Simulation summary

the rhombohedral PdCoO2(0001)/hexagonal LaZn5(0001) interface, coincidence cell 2 was studied in r2SCAN+rVV10, where its work of separation equals 4.82 J/m², its shortest interatomic distance across the interface equals 2.51 angstrom and its Φ(PdCoO2) − Φ(LaZn5) equals 0.0984 eV. Within r2SCAN+rVV10, the hexagonal BN(0001)/monoclinic HfO2(10-1) interface is found to have a work of separation of 0.503 J/m², a shortest interatomic distance across the interface of 1.53 angstrom and a potential step due to the interface dipole of 0.678 eV. Within r2SCAN+rVV10, I4/mmm TiH2(101) on P-421m AgYTe2(101) (remark: this method failed a lab check: work of separation) is found to have a work of separation of 0.876 J/m². Within r2SCAN+rVV10, the Cu3Au-type HfIr3(111)/hexagonal BeO(0001)B interface, coincidence cell 2 (remark: this method failed a lab check: work of separation) is found to have a work of separation of 2.03 J/m². Fm-3m Au(111) on P6/mmm TiB2(10-11) was studied in r2SCAN+rVV10, where its work of separation equals 2.73 J/m², its shortest interatomic distance across the interface equals 2.14 angstrom and its Φ(Au) − Φ(TiB2) equals 0.57 eV. Within r2SCAN+rVV10, the B1 NaI(100)/monoclinic Al2O3(100) interface is found to have a work of separation of 0.238 J/m², a shortest interatomic distance across the interface of 2.95 angstrom and a potential step due to the interface dipole of 0.268 eV. the cubic LaSb(100)/cubic BAs(110) interface was studied in r2SCAN+rVV10 (remark: this method failed a lab check: work of separation), where its work of separation equals 0.85 J/m². Within r2SCAN+rVV10, the orthorhombic FeAl3Si2(001)/cubic YB6(110) interface is found to have a work of separation of 2.75 J/m², a shortest interatomic distance across the interface of 1.95 angstrom and a Φ(FeAl3Si2) − Φ(YB6) of -1.29 eV.